{"formula": "LaY2MgO", "sg": "P4/mmm", "xc": "DFT (r2SCAN)", "shear elastic modulus [GPa]": 39.5, "elastic modulus [GPa]": 98.7, "Poisson coefficient": 0.25, "ρ [g/cm^3]": 4.93, "bulk modulus of elasticity [GPa]": 65.2, "universal anisotropy factor AU": 0.42}
{"formula": "InNb₄O₅F", "sg": "P4/mmm, tetragonal", "xc": "DFT (r2SCAN)", "shear elastic modulus [GPa]": 86.1, "elastic modulus [GPa]": 219, "Poisson coefficient": 0.27, "ρ [g/cm^3]": 6.59, "bulk modulus of elasticity [GPa]": 149, "universal anisotropy factor AU": 1.7}
{"formula": "FeNiAl2", "sg": "Fm-3m", "xc": "DFT (r2SCAN)", "shear elastic modulus [GPa]": 106, "elastic modulus [GPa]": 257, "Poisson coefficient": 0.21, "ρ [g/cm^3]": 5.91, "bulk modulus of elasticity [GPa]": 150, "universal anisotropy factor AU": 0.58}
{"formula": "Zr₃CoNiCuAl₃", "sg": "P6̄, hexagonal", "xc": "DFT (r2SCAN)", "shear elastic modulus [GPa]": 77.1, "elastic modulus [GPa]": 195, "Poisson coefficient": 0.27, "ρ [g/cm^3]": 6.18, "bulk modulus of elasticity [GPa]": 139, "universal anisotropy factor AU": 1.0}